1. ordered Mg₀.₂₅Hg₀.₅Cd₀.₂₅Te (001) surface [I-42m]: r²SCAN+rVV10 surface ionization potential 5.6 eV
2. ordered In₀.₅Al₀.₅N (100) surface [Pna2₁], 8.6 Å film: DFT (LDA) surface ionization potential 5.6 eV
3. GeAs₂O₇ (110) surface [P-1], a half layer of O termination above As, from the bulk band edges: DFT (r2SCAN) surface ionization potential 9.8 eV
4. CsNiF3 [R-3m], (10-10) surface, ending in CsF0.5 (out of Cs3Ni3F) over half a plane of F, 0.5 F (out of 2 F), half a plane of F, Cs2Ni1.5F (out of Cs3Ni3F), F, half a plane of F, 1.5 F (out of 2 F), 2 F, half a plane of F, Cs2.5Ni3F (out of Cs3Ni3F) and F, from the bulk band edges: r²SCAN+U surface ionization potential 6.0 eV